AlAu2Ca (#166), (11-20) face, thickness t = 8.9 Å / rev-vdW-DF2 (remark: doubtful: it includes the strain energy of another functional's geometry) / surface energy 1.1 J m⁻²
Al2H3F3 (#155) / DD-r2SCANH / calculated band gap E_g 7.8 eV
rock-salt YAs / r2SCAN with spin–orbit coupling (remark: The undoped crystal's own electrons and holes change the coefficient by 10 μV/K or more up to 10²⁰ per cm³ at 300 K, up to 10²⁰ at 600 K and up to 10²¹ at 900 K, and the second set's often at heavier doping and lower temperature too. Those values, of which some even have their sign reversed, hang on the overlap, and on giving electrons and holes the same relaxation time. r2SCAN can close a real gap. HSE06 gives these bands no gap) / thermopower of the undoped material at room temperature assuming DOS-proportional scattering -8 μV/K / thermopower of the undoped material at 600 K assuming DOS-proportional scattering -14 μV/K / thermopower of the undoped material at 900 K assuming DOS-proportional scattering -16 μV/K
Cd6SeS5 (P-62m) / HSE / calculated band gap E_g 1.5 eV
Sn2Sb2Se5 (#164) / HSE06+D3 / calculated band gap E_g 0.3 eV
ThS2Br2 (#2) / r2SCAN+rVV10 / conduction-band effective mass at 23° from [01−1] 11 m₀ / electron effective mass at 22° from the a axis 19 m₀ / conduction-band effective mass at 17° from [011] 28 m₀
K2Hg(SO4)2 (R-3m) / r2SCAN with spin–orbit coupling / valence-band spin-splitting energy 0.00 meV / spin-splitting coefficient α_VB 0.00 eV Å / conduction-electron spin splitting 0.00 meV / spin-splitting coefficient α_CB 0.00 eV Å
ordered Sr2.5Ca0.5Zn2 (#123) / r²SCAN / Sr 4d PDOS at E_F (states/eV/Sr atom) 0.85 / Ca 3d PDOS at E_F (states/eV/Ca atom) 0.73 / Zn 3d PDOS at E_F (states/eV/Zn atom) 0.005
CrTa2B2 (#127), (100) face, outermost layer a half layer of Cr, subsurface B / r²SCAN / work function Φ 4.1 eV
ScCo (Pm-3m) / r²SCAN / plasma energy ħω_p 3.52 eV / Fermi velocity v_F (rms) 5.12 ×10⁵ m/s / ρ_0λ product 20.7 ×10⁻¹⁶ Ω m²
Rh4YCa (#216), spin-orbit: if heavy / r2SCAN with the coupling to phonons / electronic heat capacity coefficient calculated with r2SCAN, after any correction for spin-orbit interaction 12.54 mJ/(mol K²)
NpYLi2Cl8 (#10) / r2SCAN+rVV10 / magnetization M 0.3 μ_B/atom
V2ThO6 (#12) / r2SCAN+U / Curie temperature 38 K / magnetic ordering temperature in the mean-field approximation 78 K / θ_CW 78 K / spin-wave bandwidth 76 meV / spin-wave stiffness constant D 45 meV Å² / micromagnetic exchange stiffness 0.33 pJ/m
Mg3Lu2O6 (#12), ion: Cu, by: interstitial, directions: 1 / a search for hops corrected in HSE06 (with a learned potential, which alone relaxed some or all structures) / lowest barrier to long-range interstitial Cu migration with the HSE06 hybrid functional 3.87 eV
NiV6Ge (#200) / r²SCAN / reflectivity at 450 nm 59 % / reflectivity at 550 nm 65 % / reflectivity at 633 nm 68 % / reflectivity at 650 nm 68 %
Pt(111) on KTaO3(110) (cubic perovskite structure) / r2SCAN+rVV10 (remark: this method failed a lab check: a work of adhesion's change between two substrates) / reversible work per unit area to separate the interface into two free surfaces 0.94 J m⁻² / adhesion energy W_ad (capped at twice the metal's surface energy) 0.94 J m⁻² / wetting angle 123 °